SnMgBi2O6 [R3]
functional: r2SCAN meta-GGA
formation enthalpy: -1.8 eV atom⁻¹

Ca6Pt2N [P21/c]
functional: r2SCAN meta-GGA
formation enthalpy: -0.8 eV atom⁻¹